Calculations on Cu2Ni (Fm-3m) with GGA-PBEsol yield a unit cell volume (Z = 4) of 156.1 Å³ and a volume per atom of 13.01 Å³.
Calculations on Au2HgScSi2 (P-6m2) with GGA-PBEsol yield a unit cell volume (Z = 1) of 107.2 Å³ and a volume per atom of 17.86 Å³.